DFT results

Within r²SCAN with HSE06 band edges, Cu_La in La3CuO2S3 (No. 62) (site 4c at 0.37 0.25 0.1) (remark: further charges may be stable) is found to have a unpaired electrons (charge -1) of 1 and a unpaired electrons (charge -2) of 0.00. Ca2Co2P2N (No. 12) was studied in r2SCAN, where its site moments (Co) equals 0.69 μB and its site moments (N) equals 0.16 μB. Within HSE06, electrons in Ba2DySbO6 (No. 225) is found to have a Seebeck coefficient at 300 K (doping 1e+18 per cm³) of -367 μV/K, a Seebeck coefficient at 300 K (doping 1e+19 per cm³) of -180 μV/K and a Seebeck coefficient at 300 K (doping 1e+20 per cm³) of -53 μV/K. Within r²SCAN+rVV10 and r²SCAN, Pb15TiO17 (No. 25) (remark: signs depend on the cell's orientation) is found to have a piezoelectric stress coefficient (e15) of 0.23 C/m², a piezoelectric stress coefficient (e24) of 0.15 C/m², a piezoelectric stress coefficient (e31) of 0.15 C/m², a piezoelectric stress coefficient (e32) of 0.08 C/m² and a piezoelectric stress coefficient (e33) of 0.20 C/m².